Simulation summary

Ga3AlP3As (Cm, no. 8) by GGA-PBEsol -> volume of the unit cell 332.7 Å³, number of formula units Z 2
Ga2Mg6N (Fm-3m, no. 225) by LDA -> unit cell volume 618.2 Å³, number of formula units Z 4